B4P2BiSb (P-4m2)
functional: DFT (r2SCAN)
conventional cell volume: 120.9 Å³
number of formula units Z: 1

InGa4AsN3Sb (Cm)
functional: DFT (PBEsol)
conventional cell volume (Z = 2): 334.8 Å³

LiN3 (R-3m)
functional: DFT (PBEsol)
conventional cell volume (hexagonal axes, Z = 3): 130.2 Å³

MgCd2Se2Te (Cmc21)
functional: MACE-MPA-0 (machine-learned potential)
conventional cell volume (24 atoms): 749.3 Å³